Compound, Symmetry, Theory, Remark, Total spin moment [μB per formula unit]
Nb₆PdZn, Pm3̄, r²SCAN+rVV10, the magnetic order is undecided, 1.03
MgRhSb, Pnma, r²SCAN+rVV10, -, 0.00